| compound | symmetry | functional | result |
|---|---|---|---|
| Heusler HfPd2Sn | Fm-3m | PBEsol | volume of the unit cell (Z = 4) 277.3 Å³ |
| NaZr3N4 | Pm-3m | r2SCAN | volume of the unit cell 94.88 Å³; number of formula units Z 1 |